Calculated properties

Crystal  Symmetry  Case  Theory  Proportion of the equilibrium crystal habit covered by {001} faces [%]
Ag₂KPS₄  I4̄2m  -  r2SCAN+rVV10  11.6
Ti₂Na₂As₂O  I4/mmm  face: (0 0 1)  r2SCAN  60